1. cubic TmMg(110) grown on vacancy-ordered double perovskite Cs₂ZrCl₆(110): r2SCAN+rVV10 (remark: this method failed a lab check: work of separation) work of separation per unit area 0.53 J/m^2
2. β-Ta₂N(0001) grown on cubic ZrB₁₂(111): r2SCAN+rVV10 work of separation per unit area 8.69 J/m^2, d_min (film–substrate) 2.38 Å, work function of Ta₂N minus that of ZrB₁₂ -1.12 eV
3. pyrite-type PtAs₂(100) grown on cubic CdS(100): r2SCAN+rVV10 work of separation per unit area 1.22 J/m^2, d_min (film–substrate) 2.41 Å, dipole potential step across the interface -1.39 eV
4. Fd-3m Si(111) on Cmcm Ca3VN3(010): r2SCAN+rVV10 work of separation per unit area 1.87 J/m^2, d_min (film–substrate) 1.80 Å, dipole potential step across the interface 3.02 eV
5. P63/mmc Sm(0001) on Ibam SiS2(100): r2SCAN+rVV10 (remark: this method failed a lab check: work of separation) work of separation per unit area 1.77 J/m^2
6. hexagonal Zr(0001) grown on cubic InAs(111)A: r2SCAN+rVV10 (remark: this method failed a lab check: work of separation) work of separation per unit area 2.65 J/m^2
7. hexagonal PtSb(101̄0) grown on tetragonal Hg₂GeSe₄(210): r2SCAN+rVV10 (remark: this method failed a lab check: work of separation) work of separation per unit area 0.76 J/m^2
8. Pt₃Sn(111) on top of CaMoO₄(112): r2SCAN+rVV10 (remark: this method failed a lab check: a work of adhesion's change between two substrates) interface separation energy 0.63 J/m^2, work of adhesion (limited to the metal's work of cohesion) 0.63 J/m^2, Young's contact angle 129 degrees
9. hexagonal AuSn(0001) grown on orthorhombic Sb₂S₃(100): r2SCAN+rVV10 (remark: this method failed a lab check: work of separation) work of separation per unit area 0.23 J/m^2
10. tetragonal HgCdTe₂(001) [zincblende (100)] grown on tetragonal FeF₂(001): r2SCAN+rVV10 work of separation per unit area 0.59 J/m^2, d_min (film–substrate) 2.75 Å, dipole potential step across the interface 0.36 eV
11. tetragonal Cu₂HgGeS₄(110) grown on orthorhombic GdAlO₃(100): r2SCAN+rVV10 work of separation per unit area 0.93 J/m^2, d_min (film–substrate) 1.87 Å, dipole potential step across the interface -0.07 eV
12. orthorhombic Pb₃O₄(100) grown on cubic CdS(110): r2SCAN+rVV10 work of separation per unit area 0.53 J/m^2, d_min (film–substrate) 2.24 Å, dipole potential step across the interface -0.49 eV
13. Fm-3m BaSe(100) on P-3m1 HfS2(0001): r2SCAN+rVV10 work of separation per unit area 0.377 J/m^2, d_min (film–substrate) 3.46 Å, dipole potential step across the interface -0.681 eV
14. tetragonal GeO₂(110) grown on rhombohedral double perovskite Ba₂BiSbO₆(101̄4): r2SCAN+rVV10 work of separation per unit area 2.00 J/m^2, d_min (film–substrate) 1.81 Å, dipole potential step across the interface 1.84 eV
15. chalcopyrite MgGeAs₂(110) grown on hexagonal LaSeF(101̄2): r2SCAN+rVV10 work of separation per unit area 0.85 J/m^2, d_min (film–substrate) 2.01 Å, dipole potential step across the interface 1.61 eV
16. α-W(100) grown on cubic TiC(100), lattice match 2: r2SCAN+rVV10 work of separation per unit area 5.98 J/m^2, d_min (film–substrate) 2.06 Å, work function of W minus that of TiC -0.270 eV
17. orthorhombic AuSn₄(010) grown on tetragonal CdZnTe₂(100) [zincblende (110)]: r2SCAN+rVV10 (remark: this method failed a lab check: work of separation) work of separation per unit area 0.416 J/m^2
18. tetragonal BaTiO₃(100) grown on double perovskite Ca₃WO₆(001): r2SCAN+rVV10 work of separation per unit area 2.96 J/m^2, d_min (film–substrate) 1.82 Å, dipole potential step across the interface 1.81 eV
19. C-type Lu₂O₃(110) grown on rhombohedral NdAlO₃(112̄0): r2SCAN+rVV10 work of separation per unit area 1.77 J/m^2, d_min (film–substrate) 2.11 Å, dipole potential step across the interface -1.64 eV
20. Im-3m Li(100) on Pm-3m NiAl(111), fit 4: r2SCAN+rVV10 work of separation per unit area 2.42 J/m^2, d_min (film–substrate) 2.40 Å, work function of Li minus that of NiAl -1.35 eV
21. tetragonal Ga₂AsP(100) [zincblende (110)] grown on rhombohedral Ba₂PCl(101̄4): r2SCAN+rVV10 work of separation per unit area 0.821 J/m^2, d_min (film–substrate) 2.18 Å, dipole potential step across the interface 2.03 eV
22. fcc Cu(111) grown on hexagonal Co(0001): r2SCAN+rVV10 work of separation per unit area 4.10 J/m^2, d_min (film–substrate) 2.53 Å, work function of Cu minus that of Co -0.0524 eV
23. Fm-3m BaSe(100) on Ibam Ba2ZnAs2(010): r2SCAN+rVV10 work of separation per unit area 0.841 J/m^2, d_min (film–substrate) 3.24 Å, dipole potential step across the interface 0.236 eV
24. cubic SrF₂(111) grown on hexagonal CaIn₂P₂(0001): r2SCAN+rVV10 work of separation per unit area 0.394 J/m^2, d_min (film–substrate) 3.32 Å, dipole potential step across the interface -0.310 eV